Calculated properties

formula & symmetry & case & functional & remark & result \\
\hline
trigonal RbKAsCl6 & P312, No. 149 & - & r2SCAN+rVV10 & - & magnitude of the K quadrupole coupling constant 2.52 MHz; maximum potassium nuclear quadrupole resonance (NQR) frequency 1.26 MHz; zz component of the As electric-field-gradient tensor in its principal axis system 0.089 ×10²¹ V/m²; EFG asymmetry parameter η at the As site 0.00; magnitude of the As quadrupole coupling constant 0.670 MHz; maximum arsenic nuclear quadrupole resonance (NQR) frequency 0.335 MHz \\
orthorhombic Mg2AsN3 & Cmc21, No. 36 & H at an interstitial site, at the allowed chemical potentials that minimize its formation energy & r2SCAN with HSE06 band edges & - & charge-state +1 formation energy (EF at the VB maximum) -0.76 eV; charge-state -1 formation energy (EF at the VB maximum) 5.53 eV \\
monoclinic Ba(ClO3)2·H2O & C2/c, No. 15 & substitutional K on the Ba site & r2SCAN with HSE06 band edges & further charges may be stable & E_ZPL (electron capture, initial charge 0) 5.33 eV; lattice relaxation energy for electron capture by the 0 charge state 1.19 eV; average phonon energy for electron capture in charge state 0 188 meV; classical activation energy for non-radiative electron capture by a centre of charge 0 3.60 eV; PL peak position for radiative electron capture by the 0 charge state 4.14 eV \\
cubic Na3TeF & Pm-3m, No. 221 & - & r2SCAN meta-GGA & - & Pugh ratio (K/G) 1.40; longitudinal sound velocity 4.28 km s⁻¹; shear-wave speed cs 2.59 km s⁻¹; average speed of sound 2.86 km s⁻¹; Debye characteristic temperature 312 K; minimum lattice thermal conductivity 0.71 W m⁻¹ K⁻¹ \\
cubic Ca6TiS8 & Fm-3m, No. 225 & - & DFT (PBEsol) & - & lowest zone-centre optic mode frequency (negative when imaginary) 102.6 1/cm; average high-frequency dielectric constant 5.843; mean long-wavelength refractive index 2.417; birefringence n∥ − n⊥ relative to the optic axis 0.000 \\
orthorhombic Hg2ZnS3 & Cmc21, No. 36 & H at an interstitial site, at the allowed chemical potentials that minimize its formation energy & r2SCAN with HSE06 band edges & - & defect formation energy at mid-gap 0.75 eV \\
hexagonal Na5CuAs2 & P63/mmc, No. 194 & - & r2SCAN meta-GGA & - & occupation n_3d per Cu atom 9.8; Cu 3d-band center vs. VBM (occupied states) -2.53 eV; occupation n_4s per As atom 1.7; As 4s-band center vs. VBM (occupied states) -9.92 eV; occupation n_4p per As atom 4.7; As 4p-band center vs. VBM (occupied states) -1.63 eV \\
monoclinic Sr3CeTi4O12 & Pm, No. 6 & - & HSE06 hybrid DFT & - & computed energy gap 0.00 eV \\
cubic Cu3B7O13Br boracite & - & - & r2SCAN+U & - & paramagnetic Curie temperature θp -19 K \\
pentaniobium trisilicide/silicon(001) stack, with H segregated at the interface & - & - & r2SCAN with HSE06 band edges & this method failed its lab check & n-SBH 0.38 eV; p-SBH 0.73 eV \\
tetragonal HfFe4B2 & P42/mnm, No. 136 & - & r2SCAN meta-GGA & - & imaginary dielectric function ε2 (interband only) at 0.5 eV 85; imaginary dielectric function ε2 (interband only) at 0.75 eV 48; imaginary dielectric function ε2 (interband only) at 1 eV 37; imaginary dielectric function ε2 (interband only) at 1.25 eV 31; imaginary dielectric function ε2 (interband only) at 1.5 eV 31; imaginary dielectric function ε2 (interband only) at 2 eV 21 \\
triclinic LiZnI3 & P-1, No. 2 & - & r2SCAN+rVV10 & - & electron effective mass parallel to the layers 0.70 m_e; conduction-band density-of-states effective mass 1.2 m_e; effective density of states at the conduction band edge at room temperature 3.2e+19 per cm³; E_CB2 − E_CB1 0.50 eV; effective mass (holes) 1.5 m_e; mh* (∥ layers) 3.0 m_e \\
tetragonal Sr2AlMoO6 & I4/mmm, No. 139 & - & r2SCAN+U & - & m* of holes parallel to the (001) plane 1.7 m_e; mh* along c 18 m_e \\
monoclinic Pd3V4Te16 & C2/m, No. 12 & - & r2SCAN+rVV10 & - & volume per atom 26.1 Å³/atom \\
monoclinic Cs2SrCd2S4 & C2/m, No. 12 & - & PBEsol0 & - & computed energy gap 3.51 eV \\
tetragonal HfSiO4 (hafnium(IV) silicate) & I41/amd, No. 141 & Mg at an interstitial site, at the allowed chemical potentials that minimize its formation energy & r2SCAN with HSE06 band edges & further charges may be stable & defect formation energy at mid-gap 1.95 eV \\